First-principles data

Tl<sub>2</sub>HoYSe<sub>4</sub> in P2/m, No. 10 | r2SCAN+rVV10 | out-of-plane hole effective mass (⊥ ab) 0.16 mₑ | hole effective mass along a 0.45 mₑ | hole mass along the b-axis 0.45 mₑ
C14H14Mn2N2O16P2 in P-1 | r2SCAN+rVV10 | hole effective mass m<sub>h</sub>* at 6° from the b* axis 31 mₑ
TlCaAsCl<sub>6</sub> in P312, No. 149 | r2SCAN+rVV10 | hole effective mass in the ab plane 1.2 mₑ | c-axis hole effective mass 1.2 mₑ
Mg2Cd3Se5 in I-4m2 | r2SCAN+rVV10 | hole effective mass in the ab plane 0.85 mₑ | c-axis hole effective mass 1.7 mₑ